Calculations on orthorhombic W$_3$GeSi$_5$ [Fmm2] with PET-MAD-S 1.6 (machine-learned potential) yield a unit cell volume of 490.2 Å³ and a number of atoms in the cell of 36.

With DFT-PBEsol, we obtain for orthorhombic CdLaLiP$_2$ [Pmmm] a unit cell volume of 95.76 Å³ and a number of formula units Z of 1.

With DFT-r2SCAN, we obtain for tetragonal Ni$_2$SrAsP [P4/nmm] a unit cell volume (Z = 2) of 175.3 Å³.

Calculations on TaRu6Ga5 [Cmmm] with DFT-r2SCAN yield a unit cell volume (Z = 2) of 332.7 Å³.

Calculations on hexagonal AlNbTiC [P6$_3$mc] with DFT-r2SCAN yield a unit cell volume of 113.2 Å³, a number of atoms in the cell of 8 and a volume per atom of 14.16 Å³.

Calculations on cubic ScN with DFT-PBEsol yield a unit cell volume of 89.06 Å³ and a number of formula units Z of 4.

Calculations on monoclinic GaSr$_2$GeAs [P2$_1$/m] with r²SCAN+rVV10 yield a unit cell volume of 290.4 Å³, a number of atoms in the cell of 10 and a volume per atom of 29.04 Å³.

Calculations on rhombohedral InAl$_3$O$_6$ [R3] with DFT (LDA) yield a unit cell volume (hexagonal axes, 30 atoms) of 277.2 Å³ and a volume per atom of 9.239 Å³.

With DFT-r2SCAN, we obtain for trigonal BiLa$_3$Se$_2$ [P$\bar{3}$m1] a unit cell volume of 186.9 Å³, a number of formula units Z of 1 and a volume per atom of 31.15 Å³.

Calculations on cubic Laves phase Cr$_2$Zr with DFT-PBEsol yield a unit cell volume (Z = 8) of 350.4 Å³ and a volume per atom of 14.60 Å³.

Calculations on tetragonal Be$_3$MgPo$_2$Te$_2$ [P$\bar{4}$m2] with r²SCAN+rVV10 yield a unit cell volume of 419.5 Å³, a number of formula units Z of 2 and a volume per atom of 26.22 Å³.

Calculations on Ruddlesden-Popper Ba2SnO4 [I4/mmm] with DFT-HSE06 yield a unit cell volume (Z = 2) of 228.8 Å³ and a volume per atom of 16.34 Å³.

With MACE-MPA-0 (machine-learned potential), we obtain for W2Ti2GeSi7 [P4mm] a unit cell volume of 166.0 Å³ and a number of formula units Z of 1.

With DFT-r2SCAN, we obtain for tetragonal Ir$_6$BaP$_2$ [P4/mmm] a unit cell volume (Z = 1) of 155.6 Å³ and a volume per atom of 17.29 Å³.

Calculations on Eu4Ti3O10 [I4/mmm] with DFT-r2SCAN yield a unit cell volume (34 atoms) of 423.0 Å³.

Calculations on rhombohedral Zn$_3$Hg$_2$Cd$_2$Te$_7$ [R3m] with DFT-r2SCAN yield a unit cell volume (hexagonal axes) of 1361 Å³, a number of atoms in the cell of 42 and a volume per atom of 32.40 Å³.